Calculated properties

barium selenate (I4₁/amd) | r2SCAN+rVV10 | volume of the unit cell (24 atoms) 418.3 Å³
sodium ferrate(V) (Pmn2₁) | MACE-MPA-0 (machine-learned potential) | volume of the unit cell 212.4 Å³ | number of formula units Z 2
Ca2Al2O5 (Ima2) | DFT (LDA) | volume of the unit cell 393.7 Å³ | number of formula units Z 4
Pt₈Zn₃ (C2/m) | DFT (r2SCAN) | volume of the unit cell (22 atoms) 327.8 Å³
In₂PAs (F4̄3m) | DFT (r2SCAN) | volume of the unit cell 1734 Å³ | number of formula units Z 16
InGa₅Bi₆ (P3m1) | hybrid DFT (HSE06) | volume of the unit cell 397.6 Å³ | number of formula units Z 1 | volume per atom 33.13 Å³
heptachromium tricarbide (Pnma) | DFT (r2SCAN) | volume of the unit cell (Z = 4) 374.0 Å³
HfPtNiZn (F4̄3m) | SOGGA | volume of the unit cell (Z = 4) 234.6 Å³
ordered Ga₀.₅Al₀.₅P₀.₅Sb₀.₅ (Cm) | MACE-MPA-0 (machine-learned potential) | volume of the unit cell 399.3 Å³ | number of atoms in the cell 16 | volume per atom 24.95 Å³
ordered Cs₂Si₀.₅Ge₀.₅S₃ (Cm) | DFT-PBEsol | volume of the unit cell (24 atoms) 788.3 Å³ | volume per atom 32.84 Å³
W₃Nb₂MoRu₃Ni₃ (P1̄) | r2SCAN+rVV10 | volume of the unit cell (12 atoms) 168.6 Å³
Mg₂Pt₃Si (R3̄m) | PET-OMat-S (machine-learned potential) | volume of the unit cell (hexagonal axes, 18 atoms) 294.2 Å³ | volume per atom 16.34 Å³